Computed values

When α-Bi₂Te₃ is calculated with HSE06 + spin-orbit coupling, the electron effective mass along the lightest direction is 0.11 m₀, the conduction-band effective mass along the heaviest axis is 1.3 m₀, the DOS effective mass md* of the conduction band is 0.35 m₀, the effective density of states in the conduction band at 300 K is 5.2e+18 cm^-3, the hole effective mass is 0.17 m₀ and the smallest eigenvalue of the hole effective mass tensor is 0.14 m₀. As measured, it has an electron mass of 0.58 m_e (tetradymite, density-of-states) and a hole mass of 0.2 m_e (300 K).